Computed values

[r2SCAN meta-GGA] monoclinic Ca8Fe3N8 (calcium iron nitride) (space group #12): smallest principal value of the plasma frequency tensor = 0.61 eV, largest principal plasma frequency = 1.17 eV, plasma energy along the a direction = 0.68 eV, ωp,b = 1.01 eV, unscreened plasma frequency along c = 1.17 eV, root mean square Fermi velocity = 2.19 10⁵ m/s
[r2SCAN+rVV10] C15H14BrN3O2S (space group P-1): energy above the convex hull = 284 meV atom⁻¹, atomisation energy per atom = 4.89 eV/atom, density ρ = 1.69 g/cc
[r2SCAN+U] rhombohedral Rb2Pu(BO3)2 (space group #166): number of electrons in occupied 4p states per Rb atom = 5.9, occupied Rb 4p band centre relative to the VBM = -9.86 eV, number of electrons in occupied 6d states per Pu atom = 1.5, occupied Pu 6d band centre relative to the VBM = -4.09 eV, number of electrons in occupied 5f states per Pu atom = 4.7, occupied Pu 5f band centre relative to the VBM = -1.54 eV
[r2SCAN with HSE06 band edges] ilmenite-type zinc metatitanate, Fe_Zn, at the defect's most favorable μ limit (remark: further charges may be stable): charge-state +4 formation energy (EF at the VB maximum) = -3.85 eV, charge-state +3 formation energy (EF at the VB maximum) = -4.76 eV, charge-state +2 formation energy (EF at the VB maximum) = -3.73 eV, charge-state +1 formation energy (EF at the VB maximum) = -2.81 eV, charge-state -1 formation energy (EF at the VB maximum) = 4.36 eV
[r2SCAN meta-GGA] tetragonal Y-Ir-In compound YIr2In7 (space group #139): number of electrons in occupied 4d states per Y atom = 2.3, mean energy of the filled yttrium 4d states measured from the Fermi level = -2.24 eV, number of electrons in occupied 5d states per Ir atom = 8.2, mean energy of the filled iridium 5d states measured from the Fermi level = -2.35 eV, number of electrons in occupied 5s states per In atom = 1.1, mean energy of the filled indium 5s states measured from the Fermi level = -5.76 eV
[r2SCAN+rVV10] SiC0.667 glass (2.417 g/cm3) (remark: a learned potential made the glass): pressure P = -7.6 GPa
[r2SCAN+rVV10] monoclinic In5ICl4 (space group #12): energy above the convex hull = 58 meV atom⁻¹, atomisation energy per atom = 2.85 eV/atom, density ρ = 4.59 g/cc, formation energy E_f calculated with spin–orbit coupling (SOC) = -0.845 eV/atom
[rVV10] rhombohedral vanadium disulfide (space group #166), (0001) biaxial strain, ε = +0.8%: lowest Γ-point phonon frequency excluding acoustic modes (imaginary reported as negative) = 175.4 cm⁻¹
[PET-OMAD-S (machine-learned potential)] rhombohedral InGa3AlN5 (indium gallium aluminum nitride) (space group #160): atomic volume = 12.0 Å³ per atom
[r2SCAN meta-GGA] LiYbAs (space group Pnma), (100) surface, ending in Yb over Li: isotropic part of the surface stress tensor (positive for tension) = 0.7 N/m
[r2SCAN+SOC] cubic Na-In compound NaIn (space group #227), hole transport (remark: The undoped crystal's own electrons and holes change the coefficient by 10 μV/K or more up to 10²¹ per cm³ at 300 K, up to 10²¹ at 600 K and up to 10²¹ at 900 K, and the second set's often at heavier doping and lower temperature too. Those values, of which some even have their sign reversed, hang on the overlap, and on giving electrons and holes the same relaxation time. r2SCAN can close a real gap. HSE06 gives these bands no gap): thermopower at 300 K for a doping level of 1e+18 cm⁻³ = -13 uV/K, thermopower at 300 K for a doping level of 1e+19 cm⁻³ = -13 uV/K, thermopower at 300 K for a doping level of 1e+20 cm⁻³ = -12 uV/K, thermopower at 300 K for a doping level of 1e+21 cm⁻³ = 7 uV/K
[strained cells' levels (r2SCAN, without spin-orbit coupling)] AgZn2GaS4 (space group I-4), temperature: 600, bands: hse06, carriers: holes, doping: 19: valence-band deformation potential = 2.0 eV
[r2SCAN meta-GGA] As-for-Si substitution at the C49-TiSi2(010)//Si(001) interface, areal density 1.69 × 10¹⁴ cm⁻² (remark: an idealized interface; this method failed its lab check): change in electron barrier height upon doping = 0.07 eV
[r2SCAN+rVV10] rhombohedral CsZn2BO3Cl2 (space group #155), neutral B_i, supercell size: 36 atoms, reference: pure elements (remark: doubtful: it includes the strain energy of another functional's geometry): ΔEf = 3.17 eV
[PBEsol+DMFT] orthorhombic dicobalt nitride (space group #58), +5.4% [010]/[100] shear strain: max. long-lived d moment (PM state) = 0.431 Bohr magnetons, max. d-shell μ_inst = 1.619 Bohr magnetons, mass enhancement m*/m = 1.691
[r2SCAN meta-GGA] Ba3CaSi2 (space group Ibam): elastic stiffness C44 = 9.8 GPa, elastic stiffness C55 = 20.2 GPa, elastic stiffness C66 = 15.5 GPa
[r2SCAN meta-GGA] AgCuHgSiTe4 (space group I-4), (001) surface (remark: may be polar): E_surf = 0.34 J m⁻²
[r2SCAN meta-GGA] triclinic calcium pyrovanadate (space group #2): atomic volume = 13.1 Å³ per atom
[r2SCAN meta-GGA] rhombohedral Sc-Ir-In compound Sc3Ir4In (space group #166): principal EFG component Vzz at the In site = 1.65 ×10²¹ V/m², η of the EFG at In = 0.00, magnitude of CQ(In) = 30.9 MHz, highest nuclear quadrupole resonance frequency of indium = 5.15 MHz
[r2SCAN meta-GGA] cubic dititanium carbide: N_3d(EF) of Ti in states/(eV·Ti atom) = 0.48, N_2p(EF) of C in states/(eV·C atom) = 0.071
[r2SCAN meta-GGA] tetragonal RaB2C2 (space group #140): energy separation between the two highest valence bands = 0.34 eV
[r2SCAN meta-GGA] monoclinic Ni-Cu-Al compound Ni2CuAl2 (space group #15): N_3d(EF) of Ni in states/(eV·Ni atom) = 0.44, N_3d(EF) of Cu in states/(eV·Cu atom) = 0.096, N_3p(EF) of Al in states/(eV·Al atom) = 0.26
[HSE06 hybrid DFT] h-boron nitride (space group #194), Be_B (remark: further charges may be stable): zero-phonon line for electron capture in charge state 0 = 4.67 eV, relaxation energy for electron capture in charge state 0 = 0.31 eV, mean energy of the phonons coupled to electron capture by a center of charge 0 = 165 meV, lower-bound estimate of the Huang–Rhys parameter S for electron trapping in charge state 0 = 1.9, classical energy barrier to non-radiative electron capture by the defect in charge state 0 = 15.15 eV, free-to-bound emission peak (radiative electron capture, initial q = 0) = 4.36 eV
[r2SCAN meta-GGA] tetragonal Co-Ga compound CoGa3 (space group #136): bulk modulus B = 113 GPa
[HSE06 hybrid DFT] PrCm5N6 (space group C2/m) (remark: 4f levels left out): computed band gap in one spin channel = 1.96 eV
[r2SCAN meta-GGA] monoclinic Mg2Rh3O8 (magnesium rhodium oxide) (space group #12), at 300 kelvin: 50% quantile of the κL-weighted phonon frequency distribution = 80 cm⁻¹, 90% quantile of the κL-weighted phonon frequency distribution = 179 cm⁻¹
[r2SCAN meta-GGA] tetragonal GdBiCu2O2Se2 (space group #99): computed minimum vertical gap between the valence and conduction bands = 0.76 eV, computed band gap with SOC = 0.48 eV
[r2SCAN+rVV10] monoclinic K2AgLaCl6 (potassium silver lanthanum chloride) (space group #14): formation enthalpy = -2.17 eV/atom
[r2SCAN meta-GGA] tetragonal SrCu2P2 (strontium copper phosphide) (space group #139): ρλ along the worst axis = 39.6 ×10⁻¹⁶ Ω m²
[r2SCAN meta-GGA] Sr7LaTa6V2O24 (space group R32), wavelength: 555, thickness: 200: a* (redness/greenness) = 24, colour coordinate b* = 26, chroma √(a*² + b*²) = 35, solar absorptance of a flat surface = 68 %, visible light transmission (VLT) at 200 nm film thickness = 6 %, width of the photon-energy range with indefinite permittivity = 0.00 eV
[r2SCAN meta-GGA] Dy2W3O12 (space group C2/c): dysprosium phonon band centre = 133 cm⁻¹, tungsten phonon band centre = 197 cm⁻¹, oxygen phonon band centre = 472 cm⁻¹
[r2SCAN+rVV10] tetragonal CsRb2PdCl5 (cesium rubidium palladium chloride) (space group #127): effective mass of electrons in the (001) plane = 48 mₑ, electron effective mass along the c axis = 2.7 mₑ